First-principles data

formula  symmetry  case  theory  remark  total spin magnetic moment of the cell [Bohr magnetons]  maximum local spin moment [Bohr magnetons]
hexagonal CdSe  -  Cu incorporated on the Cd sublattice, 1/18 substitution  PBEsol+D3(BJ)  doubtful  0.039  0.012
triclinic CaGe<sub>2</sub>O<sub>5</sub>  -  As incorporated on the O sublattice (site 1 of 5), 1/20 substitution  r²SCAN  -  1  0.357
W<sub>6</sub>PCl<sub>17</sub>  Imm2, No. 44  neutral Cl vacancy defect (site 6 of 8), 24-atom supercell  rVV10  -  1  0.548